Calculated properties

BaTeI (space group Immm)
functional: rVV10
conduction-band effective mass: 0.32 mₑ

C5H10N2O6 (space group P21)
functional: r2SCAN+rVV10
ΔE_f: -0.7 eV per atom

Ba3Cr2S6 (space group I4/mmm)
functional: PET-OMat-S (machine-learned potential)
lowest zone-center optical phonon frequency (negative if imaginary): 40.02 cm^-1

Sc2Zn5Cd (space group Amm2)
functional: DFT (r2SCAN)
V/N: 17 A^3/atom

Cs2PbPdF6 (space group Fm-3m)
functional: hybrid DFT (HSE06)
calculated smallest direct band-gap energy E_g,dir: 3.27 eV

Rh4InSn6 (space group I-42m)
functional: hybrid DFT (HSE06)
remark: doubtful: it includes the strain energy of another functional's geometry
ΔE_f: -0.5 eV per atom

Y4Ag2GaAl (10-11) (space group R-3m), Al-terminated, with Y beneath and, on the other side, Y-terminated, with Ag, Y and Ga beneath
functional: DFT (r2SCAN)
average surface energy: 1.38 J/m2
mean direction-averaged surface stress (tensile positive): 0.7 N/m

rhombohedral Bi2Te3(0001) with a cubic RbF(100) overlayer
functional: r2SCAN+rVV10
interfacial work of separation: 0.20 J/m2
minimum interfacial distance: 3.45 Å
interfacial dipole: -0.24 eV

HgCd2PuO6 (space group P1)
functional: r2SCAN+U
absolute local spin moment on Pu including SOC: 1.88 μB
total spin magnetization with SOC: 1.91 μB per formula unit

FeScTiO5 (space group P21/c)
functional: r2SCAN+U
magnetic moment: 0.0 μB per atom

Cu2CdSiSe3Te (space group Cm)
functional: DFT (PBEsol)
polycrystalline transverse sound velocity: 2.086 km s⁻¹
elastic Debye temperature θ_D: 244.3 K

Sr2PdAu3Al4 (space group P-4m2)
functional: DFT (r2SCAN)
magnitude of the Pd quadrupole coupling constant: 125 MHz
highest-frequency Pd NQR line: 37.5 MHz